First-principles data

## Pt<sub>2</sub>Hf [I4/mmm]
DFT (PBEsol) results
bulk modulus K: 215 GPa

## KTaO3 [Pm-3m]
DFT (PBEsol) results
bulk modulus K: 204 GPa
experiment: bulk modulus = 235 GPa (cubic perovskite, adiabatic)

## CuLa<sub>2</sub>PS<sub>5</sub> [Ima2]
DFT (PBEsol) results
bulk modulus K: 69 GPa

## SnAgLu [P6<sub>3</sub>mc]
r2SCAN meta-GGA results
bulk modulus K: 81 GPa

## ZrV6Ga6 [Immm]
r2SCAN meta-GGA results
bulk modulus K: 115 GPa

## TiNiCu4Al2 [Pmmm]
EAM (force field) results
bulk modulus K: 79 GPa

## Zn<sub>11</sub>Li<sub>13</sub>N<sub>12</sub> [P1]
r2SCAN meta-GGA results
bulk modulus K: 121 GPa

## Ag<sub>2</sub>Pd<sub>5</sub>Mn [I4/mmm]
r2SCAN meta-GGA results
bulk modulus K: 149 GPa